First-principles data

crystal; symmetry; theory; remark; result
Bi4ZnW3O16; Ccc2; r²SCAN; -; "cell volume 1338 Å³; number of formula units Z 4"
YbPdIr; Imma; SevenNet-l3i5 (machine-learned potential); -; "cell volume 218.9 Å³; number of formula units Z 4"
Sc3Ge2; P4/mbm; r²SCAN; -; "unit-cell volume 200.1 Å³; number of formula units Z 2"
ZrVSi; P4/nmm; GGA-PBE; -; unit-cell volume (Z = 2) 98.49 Å³
Ca2YAu2AgIn3; Amm2; MACE-MPA-0 (machine-learned potential); -; cell volume (Z = 2) 435.3 Å³
AlCo2; Fd-3m; r²SCAN; -; unit cell volume (24 atoms) 291.7 Å³
Mg2AuGaS4; I-42m; GGA-PBEsol; -; "unit cell volume 344.9 Å³; number of atoms in the cell 16"
K2In4O7; P-31m; r²SCAN; -; conventional cell volume (13 atoms) 198.6 Å³
Os4Au5; I4/mmm; TM; -; "cell volume V 282.5 Å³; number of atoms in the cell 18"
Sc2Rh4Ag2B; I4/mmm; r2SCAN+SOC; -; "unit cell volume 267.2 Å³; number of formula units Z 2"
Hf2Cu; P4/mmm; GGA-PBEsol; -; "unit-cell volume 108.1 Å³; number of atoms in the cell 6; volume per atom 18.01 Å³"
CuP2O6; C2/c; r2SCAN+U; -; "volume of the unit cell (Z = 4) 517.7 Å³; volume per atom 14.38 Å³"
LiBa2HgPSF2; P2221; r²SCAN; -; "unit cell volume (16 atoms) 346.9 Å³; volume per atom 21.68 Å³"
LiNiGa2; Fm-3m; r²SCAN; -; unit cell volume (16 atoms) 200.0 Å³
SnSiO4; Cmcm; r2SCAN+rVV10; -; "volume of the unit cell 278.2 Å³; number of atoms in the cell 24; volume per atom 11.59 Å³"
GeSbTe3; R3m; optB86b-vdW; -; "volume of the unit cell (hexagonal axes, Z = 3) 448.2 Å³; volume per atom 29.88 Å³"
zinc blende SrO; -; rigid-ion Morse (force field); -; "conventional cell volume (Z = 4) 185.4 Å³; volume per atom 23.18 Å³"
CdInGaTe4; P222; MACE-MPA-0 (machine-learned potential); -; "cell volume 249.6 Å³; number of formula units Z 1; volume per atom 35.66 Å³"
Hg4SSeTe2; P3m1; GGA-PBEsol; -; "unit-cell volume 245.5 Å³; number of atoms in the cell 8; volume per atom 30.69 Å³"
Zr2NbMo3; R-3m; r²SCAN; -; "unit cell volume (hexagonal axes) 336.7 Å³; number of formula units Z 3"
CaLaFeSnO6; Pc; r2SCAN+rVV10; -; unit cell volume (20 atoms) 246.0 Å³
NaLiReCl6; P-31c; r²SCAN; -; "volume of the conventional unit cell 421.9 Å³; number of formula units Z 2; volume per atom 23.44 Å³"
CaSnS2; P4/mmm; r²SCAN; doubtful: the k-mesh, or the interpolation on it, may be too coarse; volume of the conventional unit cell (Z = 1) 95.65 Å³
NaB2F7; P1; r²SCAN; -; "unit cell volume 139.0 Å³; number of atoms in the cell 10"